CdAu2GeTe4 (space group I-4, tetragonal) / r2SCAN+rVV10 / total magnetic moment per formula unit 0.00 μB
Mn2FeSn (space group F-43m) / HSE06 hybrid DFT (remark: another spin order may be lower) / total magnetic moment 11.38 μB/formula unit
CrFe3Te4 (space group P-43m, cubic) / DFT (PBEsol) (remark: another spin order may be lower) / total spin moment 7.45 μB/formula unit
RbCuBr3 (space group Pm-3m, cubic) / DFT (PBEsol) / net magnetic moment 0.00 μB per formula unit
Mn3Ir5 (space group Cmmm, orthorhombic) / r2SCAN meta-GGA / net moment per formula unit 2.05 μB
Cu2CdO4 (space group I4_1/a, tetragonal) / r2SCAN meta-GGA / magnetic moment 0.00 μB per formula unit
CaMnSe2 (space group P3m1, trigonal) / r2SCAN meta-GGA / net moment per formula unit 0.00 μB
Sb2S (space group P-3m1, trigonal) / r2SCAN+D4 / magnetic moment 0.00 μB per formula unit
NiAs-type MnSe / HSE06 hybrid DFT / total magnetic moment 0.00 μB per formula unit
Fe13Co3 (space group P4/mmm, tetragonal) / r2SCAN meta-GGA / total magnetic moment 39.69 μB/formula unit
V7S15 (space group P-1, triclinic) / r2SCAN+rVV10 (remark: the magnetic order is undecided) / net magnetic moment 12.97 μB per formula unit
TaMn2 (space group P63/mmc) / r2SCAN meta-GGA / total magnetic moment 0.00 μB/formula unit
Ca2BiVO6 (space group Cmc2_1, orthorhombic) / r2SCAN meta-GGA / magnetic moment 0.00 μB per formula unit
MgCo2O3 (space group Imm2, orthorhombic) / rSCAN (remark: not the ground state) / net moment 6.0 μB/formula unit
Na2InBi (space group Fm-3m, cubic) / r2SCAN+rVV10 / M_tot 0.00 μB per formula unit
Co3NiSiGe (space group P3m1, trigonal) / DFT (PBEsol) (remark: another spin order may be lower) / total magnetic moment 0.96 μB/formula unit